DFT results

At the HSE06, with r2SCAN's spin-orbit correction level, ordered Ba<sub>0.5</sub>Sr<sub>0.5</sub>PbO<sub>3</sub> (space group #26) shows a theoretical absorber energy bandgap (E<sub>g</sub>) in the photodiode of 1.08 eV.